Task: estimate the HSE06+D3(BJ) result for C24H16F4I2N2 in P-1, No. 2 (-1.2% uniaxial strain along [010]) (remark: doubtful: the cells may differ in a second way, such as a distortion that only some of them made, so their differences needn't come from the stated change).
Answer: calculated band gap E_g 4.34 eV

Q: What does GW (G₀W₀@r²SCAN) give for Cu2HgSiSe4 in I-42m, No. 121?
A: The calculated band gap E_g is 0.43 eV.

Q: What does HSE give for RbBa2US5 in Immm, No. 71?
A: The calculated band gap E_g is 2.16 eV.

Q: What does HSE give for rhombohedral lacunar spinel GaMo4Se8?
A: The calculated band gap E_g is 1.04 eV.

Task: estimate the SCAN0 result for SnPb3S3Se in R3m.
Answer: calculated band gap E_g 0.97 eV

Task: estimate the HISS result for TlCu3Se2 in C2/m, No. 12.
Answer: calculated band gap E_g 0.98 eV

Task: estimate the SCAN result for the (11-20) ordered ZnS0.5Te0.5 surface in R3m, No. 160 (6.1 Å film).
Answer: calculated band gap E_g 2.16 eV
Measurements on bulk ZnS0.5Te0.5 (alloy) find a band gap of 2.36 eV.

Task: estimate the HSE result for CdSb2 in Pna21, No. 33.
Answer: calculated band gap E_g 1.23 eV

Q: What does HSE give for Li3AgAu2At6 in P31m, No. 157?
A: The calculated band gap E_g is 1.29 eV.

Q: What does r²SCAN give for Ta3Ti3In2 in I4mm, No. 107?
A: The calculated band gap E_g is 0.00 eV.

Task: estimate the GGA-PBEsol result for Sc4Au3In in R-3m (+2% biaxial strain in the (10-10) plane).
Answer: calculated band gap E_g 0.00 eV

Task: estimate the GGA-PBEsol result for MgHgS2 in Pna21.
Answer: calculated band gap E_g 1.33 eV

Task: estimate the HSE result for Ba2AuCu in R3m, No. 160 (+1.2% uniaxial strain along [1-100]).
Answer: calculated band gap E_g 0.00 eV

Q: What does evGW0@r²SCAN give for BClBrI in P21/m, No. 11 (+1% biaxial strain in the (010) plane)?
A: The calculated band gap E_g is 6.73 eV.

Q: What does r²SCAN0 give for NbS2Cl2 in C2/m (on the r2SCAN+rVV10 structure)?
A: The calculated band gap E_g is 3.32 eV.
As measured, it has a band gap of 1.89 eV (single crystal, 298 K, indirect, optical absorption).

Q: What does HSE give for Ru2Si in Fm-3m, No. 225 (at 12 GPa)?
A: The calculated band gap E_g is 0.00 eV.

Task: estimate the GGA-PBEsol result for ordered Ba0.25Sr0.75O in Cmmm, No. 65.
Answer: calculated band gap E_g 2.60 eV

Task: estimate the r²SCAN result for Zr2RuPt3Si4 in P-4m2, No. 115 (at 20 GPa).
Answer: calculated band gap E_g 0.00 eV

Q: What does r²SCAN give for CsPS3 in Immm, No. 71?
A: The calculated band gap E_g is 2.24 eV.

Task: estimate the r²SCAN+rVV10 result for Y7Bi4 in C2/m.
Answer: calculated band gap E_g 0.00 eV

Task: estimate the HSE result for Ca2ZnO2ClBr in I4mm (on the lattice of Sr2ZnO2ClBr).
Answer: calculated band gap E_g 3.24 eV

Task: estimate the r²SCAN+rVV10 result for KTl2GaCl6 in P-3m1, No. 164.
Answer: calculated band gap E_g 3.80 eV

Task: estimate the HSE result for CsCdGaF6 in Pnma, No. 62.
Answer: calculated band gap E_g 6.26 eV

Q: What does HSE give for HfNb4O8 in Cmce?
A: The calculated band gap E_g is 1.47 eV.

Q: What does r²SCAN give for Cs2Ga2As2O7 in Imm2?
A: The calculated band gap E_g is 4.10 eV.

Q: What does HSE give for Na3RaAs2 in Immm?
A: The calculated band gap E_g is 1.30 eV.

Task: estimate the HSE result for YTi2TaO8 in I-4m2.
Answer: calculated band gap E_g 4.31 eV

Task: estimate the r²SCAN+rVV10 result for C8H2N10O9 in Fdd2.
Answer: calculated band gap E_g 2.89 eV

Task: estimate the GW (G₀W₀@PBE) result for β-NaS.
Answer: calculated band gap E_g 2.96 eV

Task: estimate the HSE result for NbMo2Te4Se2 in R3m, No. 160.
Answer: calculated band gap E_g 0.00 eV

Q: What does HSE give for Fr2KYBr6 in Fm-3m?
A: The calculated band gap E_g is 5.40 eV.

Q: What does r²SCAN+rVV10 give for Rb2ZnBr4 in P21/c, No. 14?
A: The calculated band gap E_g is 4.39 eV.